Simulation summary

According to HSE06+BSE, CsRbPdH4 in I-4m2 has a photon energy of the first optically allowed exciton resonance of 2.652 eV.
According to HSE06+BSE, RhLiNa2Cl6 in #146 has a photon energy of the first optically allowed exciton resonance of 2.949 eV.
At the HSE06+BSE level, PdSeO4 in C2/c shows a photon energy of the first optically allowed exciton resonance of 2.893 eV.